[r²SCAN] hexagonal Ti4ZnSbN2 (P-6m2): size of the Sb NMR quadrupolar coupling C_Q = 280 MHz, maximum antimony nuclear quadrupole resonance (NQR) frequency = 84.0 MHz, electric field gradient (EFG) V_zz at nitrogen nuclei = -0.19 ×10²¹ V/m², quadrupole asymmetry parameter for nitrogen = 0.00, size of the N NMR quadrupolar coupling C_Q = 0.094 MHz, maximum nitrogen nuclear quadrupole resonance (NQR) frequency = 0.070 MHz